{"compound": "MgHf3In4", "space_group": "Pmna", "method": "r²SCAN", "E_above_hull [meV/atom]": 49, "crystal binding energy relative to isolated atoms [eV atom⁻¹]": 4.01, "DOS at EF [per eV per atom]": 0.49, "bare electronic specific heat coefficient γ [mJ/(mol K²)]": 9.28, "mass per unit volume [g cm⁻³]": 9.86, "SOC-corrected formation energy [eV atom⁻¹]": -0.210}
{"compound": "SrRhBi2", "space_group": "P4/nmm", "method": "r2SCAN+rVV10", "E_above_hull [meV/atom]": 33, "crystal binding energy relative to isolated atoms [eV atom⁻¹]": 3.80, "DOS at EF [per eV per atom]": 0.46, "bare electronic specific heat coefficient γ [mJ/(mol K²)]": 4.32, "mass per unit volume [g cm⁻³]": 9.15, "SOC-corrected formation energy [eV atom⁻¹]": -0.558}